First-principles data

According to PBEsol+DMFT, C11b Cr2Al (+0.5% uniaxial strain along [001]) has an electronic heat capacity coefficient γ of 9.858 mJ/(mol K²). At the PBEsol+DMFT level, Ta2WMoN4 (Amm2) shows an electronic heat capacity coefficient γ of 8.576 mJ/(mol K²). According to PBEsol+DMFT, barium cuprate (BaCuO2) (Cmmm, no. 65) has an electronic heat capacity coefficient γ of 1.992 mJ/(mol K²). According to PBEsol+DMFT, intermetallic NiAu4 (Immm, no. 71) (on the lattice of PdAu4) has an electronic heat capacity coefficient γ of 12.860 mJ/(mol K²). According to PBEsol+DMFT, Hf3NbN4 (Pmmm) has an electronic heat capacity coefficient γ of 6.440 mJ/(mol K²). According to PBEsol+DMFT, ScTaRu (Pmmm) has an electronic heat capacity coefficient γ of 7.467 mJ/(mol K²). According to PBEsol+DMFT, Mn2Co (I41/amd) (remark: not the ground state) has an electronic heat capacity coefficient γ of 25.080 mJ/(mol K²). At the PBEsol+DMFT level, V2CAs2 (R-3m) (-0.75% biaxial strain in the (0001) plane) shows an electronic heat capacity coefficient γ of 9.790 mJ/(mol K²). According to PBEsol+DMFT, TiZrCN (R3m, no. 160) has an electronic heat capacity coefficient γ of 3.148 mJ/(mol K²). According to PBEsol+DMFT, Ti3V3C2N4 (P3m1, no. 156) has an electronic heat capacity coefficient γ of 23.87 mJ/(mol K²). At the PBEsol+DMFT level, RhAsTe (Pmn21, no. 31) shows an electronic heat capacity coefficient γ of 0.795 mJ/(mol K²). At the PBEsol+DMFT level, intermetallic TaNb3Ni2 (Fmm2, no. 42) shows an electronic heat capacity coefficient γ of 19.950 mJ/(mol K²). According to PBEsol+DMFT, intermetallic CaTiNi2 (P4/mmm, no. 123) has an electronic heat capacity coefficient γ of 8.164 mJ/(mol K²). According to PBEsol+DMFT, VPt2S6 (P-3m1) has an electronic heat capacity coefficient γ of 37.953 mJ/(mol K²). According to PBEsol+DMFT, tantalum molybdenum arsenide (TaMoAs2) (Imm2, no. 44) (+1% biaxial strain in the (100) plane) has an electronic heat capacity coefficient γ of 3.624 mJ/(mol K²). At the PBEsol+DMFT level, the (11-20) surface plane of intermetallic Co3Zn (P-6m2, no. 187) (3.8 Å film) shows an electronic heat capacity coefficient γ of 145.84 mJ/(mol K²). According to PBEsol+DMFT, Ti2CrCoPt2Al2 (Pmmm, no. 47) has an electronic heat capacity coefficient γ of 15.616 mJ/(mol K²). According to PBEsol+DMFT, MoRu6Co3 (P3m1) (+1% biaxial strain in the (10-10) plane) has an electronic heat capacity coefficient γ of 61.56 mJ/(mol K²). According to PBEsol+DMFT, MgZr2Rh (P4mm) has an electronic heat capacity coefficient γ of 4.108 mJ/(mol K²). According to PBEsol+DMFT, intermetallic MoRu12 (Im-3, no. 204) (on the lattice of MoAl12) has an electronic heat capacity coefficient γ of 60.94 mJ/(mol K²). At the PBEsol+DMFT level, the (100) surface plane of yttrium iron iridium silicide (YFeIrSi2) (I-4m2, no. 119) (6.0 Å film) shows an electronic heat capacity coefficient γ of 37.355 mJ/(mol K²). According to PBEsol+DMFT, titanium zirconium nitride (TiZr2N) (Immm, no. 71) has an electronic heat capacity coefficient γ of 8.000 mJ/(mol K²). At the PBEsol+DMFT level, the (001) surface plane of intermetallic W2Mo (Cmcm, no. 63) (8.9 Å film) shows an electronic heat capacity coefficient γ of 5.964 mJ/(mol K²). According to PBEsol+DMFT, Ti2V6C4AsP3 (Cm, no. 8) has an electronic heat capacity coefficient γ of 16.50 mJ/(mol K²).